First-principles data

glassy Ti-Ge-O (cation ratio Ti:Ge = 67:33)
functional: r2SCAN+rVV10
remark: a learned potential made the glass; this method failed its lab check; its conductivities tend to be low
κ_AF(300 K): 0.898 W/(m K)
thermal diffusivity (300 K): 0.385 mm²/s

glassy HfSiAlON (20.4 at.% Hf, 9.4 at.% Si, 7.9 at.% Al, 43.6 at.% O and 18.7 at.% N)
functional: r2SCAN+rVV10
remark: a learned potential made the glass; this method failed its lab check; its conductivities tend to be low
κ_AF(300 K): 0.752 W/(m K)
thermal diffusivity (300 K): 0.316 mm²/s

amorphous Si57Ca22Al21 oxynitride with 21% N
functional: r2SCAN+rVV10
remark: a learned potential made the glass; this method failed its lab check; its conductivities tend to be low
κ_AF(300 K): 0.960 W/(m K)
thermal diffusivity (300 K): 0.475 mm²/s

glassy aluminum silicon zirconium oxide (Al0.59Si0.26Zr0.15O1.705)
functional: r2SCAN+rVV10
remark: a learned potential made the glass; this method failed its lab check; its conductivities tend to be low
κ_AF(300 K): 1.11 W/(m K)
thermal diffusivity (300 K): 0.486 mm²/s

glassy ZTO (Zn:Sn = 57:43)
functional: r2SCAN+rVV10
remark: a learned potential made the glass; this method failed its lab check; its conductivities tend to be low
κ_AF(300 K): 0.816 W/(m K)
thermal diffusivity (300 K): 0.309 mm²/s

amorphous As21Ge5Te74
functional: r2SCAN+rVV10
remark: a learned potential made the glass; this method failed its lab check; its conductivities tend to be low
κ_AF(300 K): 0.128 W/(m K)
thermal diffusivity (300 K): 0.110 mm²/s

amorphous Al32Ge7Te61 oxide
functional: r2SCAN+rVV10
remark: a learned potential made the glass; this method failed its lab check; its conductivities tend to be low
κ_AF(300 K): 0.543 W/(m K)
thermal diffusivity (300 K): 0.265 mm²/s

amorphous Bi49Ti31Nb20 oxide
functional: r2SCAN+rVV10
remark: a learned potential made the glass; this method failed its lab check; its conductivities tend to be low
κ_AF(300 K): 0.675 W/(m K)
thermal diffusivity (300 K): 0.300 mm²/s